[r2SCAN] Pd6CuAl (P4/mmm, no. 123): reflectance (λ = 450 nm) = 58 %, reflectance (λ = 550 nm) = 65 %, reflectance (λ = 633 nm) = 66 %, reflectance (λ = 650 nm) = 66 %
[r2SCAN] Mg5Bi (Cmmm, no. 65): reflectance (λ = 450 nm) = 75 %, reflectance (λ = 550 nm) = 73 %, reflectance (λ = 633 nm) = 73 %, reflectance (λ = 650 nm) = 73 %
[r2SCAN] La2Mg4IrPt (Amm2, no. 38): reflectance (λ = 450 nm) = 52 %, reflectance (λ = 550 nm) = 54 %, reflectance (λ = 633 nm) = 54 %, reflectance (λ = 650 nm) = 54 %
[r2SCAN] Ca2Au2Al3 (C2/m, no. 12): reflectance (λ = 450 nm) = 59 %, reflectance (λ = 550 nm) = 57 %, reflectance (λ = 633 nm) = 61 %, reflectance (λ = 650 nm) = 61 %
[r2SCAN] La2Pd3AgAl4 (P-4m2, no. 115): reflectance (λ = 450 nm) = 54 %, reflectance (λ = 550 nm) = 57 %, reflectance (λ = 633 nm) = 65 %, reflectance (λ = 650 nm) = 66 %
[r2SCAN] TaAlB4 (P6/mmm, no. 191): reflectance (λ = 450 nm) = 51 %, reflectance (λ = 550 nm) = 51 %, reflectance (λ = 633 nm) = 51 %, reflectance (λ = 650 nm) = 51 %
[r2SCAN] MnRh3Zn4 (P4/mmm): reflectance (λ = 450 nm) = 54 %, reflectance (λ = 550 nm) = 54 %, reflectance (λ = 633 nm) = 56 %, reflectance (λ = 650 nm) = 56 %
[r2SCAN] Sr3Pt4Ge2 (C2/m): reflectance (λ = 450 nm) = 45 %, reflectance (λ = 550 nm) = 46 %, reflectance (λ = 633 nm) = 48 %, reflectance (λ = 650 nm) = 48 %
[r2SCAN] MgRh2Zn2 (C2/m, no. 12): reflectance (λ = 450 nm) = 54 %, reflectance (λ = 550 nm) = 56 %, reflectance (λ = 633 nm) = 58 %, reflectance (λ = 650 nm) = 59 %
[r2SCAN] YGeS (I4/mmm, no. 139): reflectance (λ = 450 nm) = 33 %, reflectance (λ = 550 nm) = 47 %, reflectance (λ = 633 nm) = 58 %, reflectance (λ = 650 nm) = 59 %
[r2SCAN] YAuIn2 (I4/mmm): reflectance (λ = 450 nm) = 65 %, reflectance (λ = 550 nm) = 70 %, reflectance (λ = 633 nm) = 73 %, reflectance (λ = 650 nm) = 74 %
[r2SCAN] Ta3GaSi (Cmmm, no. 65): reflectance (λ = 450 nm) = 47 %, reflectance (λ = 550 nm) = 51 %, reflectance (λ = 633 nm) = 52 %, reflectance (λ = 650 nm) = 52 %